Q: What does r2SCAN+rVV10 give for ordered Hg0.5Cd0.5S (space group P2_1/m)?
A: The enthalpy of formation is -0.41 eV/atom.

Q: What does r2SCAN give for Mg2InN (space group P6_3/mmc)?
A: The enthalpy of formation is -0.51 eV/atom.

Q: What does r2SCAN+rVV10 give for Rb2PbTeS (space group P2_1/m)?
A: The enthalpy of formation is -0.99 eV/atom.

Q: What does r2SCAN give for SrGaTaO5 (space group C2/c)?
A: The enthalpy of formation is -2.95 eV/atom.

Task: estimate the r2SCAN result for BaAuSn4 (space group Cmcm).
Answer: enthalpy of formation -0.34 eV/atom

Task: estimate the r2SCAN result for Mg3CdCu6Ga2 (space group P3m1).
Answer: enthalpy of formation -0.20 eV/atom

Q: What does r2SCAN give for Li3TaSSe3 (space group R3m)?
A: The enthalpy of formation is -1.23 eV/atom.

Q: What does r2SCAN give for KRaY(BO3)2 (space group R3m)?
A: The enthalpy of formation is -3.02 eV/atom.

Task: estimate the r2SCAN result for MgTa2Co2 (space group P4/mbm).
Answer: enthalpy of formation -0.03 eV/atom

Q: What does PET-OMAD-S (machine-learned potential) give for Cs2KRbTeSe5 (space group Cm)?
A: The enthalpy of formation is -0.82 eV/atom.

Q: What does r2SCAN+rVV10 give for RbLi2CuSe2 (space group I4/mmm)?
A: The enthalpy of formation is -1.06 eV/atom.

Task: estimate the r2SCAN+rVV10 result for BiSnTe (space group P-3m1).
Answer: enthalpy of formation -0.14 eV/atom